First-principles data

At the PBE level, Zr₂Nb₂Si₃Ge [Pm, #6] shows a cell volume of 135.2 Å³, a number of atoms in the cell of 8 and a volume per atom of 16.90 Å³.

At the HISS+SOC level, CaRuPdIn [F4̄3m, #216] shows a unit cell volume (Z = 4) of 288.5 Å³.

At the r2SCAN+U level, Pb₂Pu₂O₇ [Cm, #8] shows a cell volume V of 720.7 Å³ and a number of atoms in the cell of 44.

At the LDA level, MgPbSnS₃ [P3m1, #156] shows a conventional cell volume of 130.3 Å³ and a number of atoms in the cell of 6.

According to r2SCAN-L, rutile nickel difluoride [P4₂/mnm, #136] has a volume of the unit cell (Z = 2) of 67.26 Å³.

At the r²SCAN level, MnPt14Ga [Amm2] shows a unit-cell volume of 488.3 Å³, a number of formula units Z of 2 and a volume per atom of 15.26 Å³.

According to r²SCAN, CaMg2AsP [P3m1] has a unit cell volume of 111.6 Å³, a number of atoms in the cell of 5 and a volume per atom of 22.33 Å³.

At the PBE+U level, Na₂YMnF₇ [Imma, #74] shows a cell volume (Z = 4) of 686.4 Å³.

At the r2SCAN+rVV10 level, Os2TlP2 [I4/mmm] shows a cell volume (10 atoms) of 203.0 Å³.

According to r²SCAN, NaZnMoO₄(OH) [Pnma, #62] has a volume of the unit cell of 442.1 Å³ and a number of atoms in the cell of 36.

At the PET-MAD-S 1.6 (machine-learned potential) level, Zr₄PtIn₂Ga [P4/mmm, #123] shows a cell volume V of 162.0 Å³ and a number of atoms in the cell of 8.

At the PBEsol level, InYAl₄N₆ [Cm, #8] shows a volume of the conventional unit cell (24 atoms) of 294.7 Å³ and a volume per atom of 12.28 Å³.

At the r2SCAN+D3(BJ) level, magnesia (MgO) [Fm3̄m, #225] shows a cell volume V of 73.24 Å³ and a number of formula units Z of 4.

According to PBEsol, Mg3Pd4In2 [P-3m1] has a conventional cell volume of 150.5 Å³ and a number of formula units Z of 1.

At the r2SCAN+U level, PaNpO4 [R-3m] shows a conventional cell volume (hexagonal axes) of 248.8 Å³, a number of atoms in the cell of 18 and a volume per atom of 13.82 Å³.

According to PET-MAD-S 1.6 (machine-learned potential), BeZnTeSe [Pmc2₁, #26] has a volume of the unit cell (8 atoms) of 181.0 Å³.

According to r²SCAN, ordered Mo₀.₂₅W₀.₇₅Rh₂ [Pm, #6] has a unit-cell volume (12 atoms) of 170.9 Å³.

According to PET-MAD-S 1.6 (machine-learned potential), Ag₃PSe₄ [P4̄3m, #215] has a unit cell volume of 202.4 Å³, a number of formula units Z of 1 and a volume per atom of 25.30 Å³.

At the HSE06 level, In2BiS [P4/mmm] shows a cell volume V of 106.4 Å³ and a number of atoms in the cell of 4.

According to LDA, WReSSe3 [P3m1] has a volume of the conventional unit cell of 112.3 Å³ and a number of atoms in the cell of 6.

According to PBEsol, Li₃POSe₃ [Cm, #8] has a volume of the conventional unit cell of 304.0 Å³ and a number of atoms in the cell of 16.

According to HSE06, SnCdS₂ [R3̄m, #166] has a unit cell volume (hexagonal axes, 12 atoms) of 269.8 Å³.

According to r²SCAN, Ti₂NbN₃ [Immm, #71] has a unit cell volume of 119.3 Å³ and a number of formula units Z of 2.

According to r2SCAN+rVV10, HfTaGe [Pnma, #62] has a cell volume V (Z = 4) of 215.0 Å³ and a volume per atom of 17.92 Å³.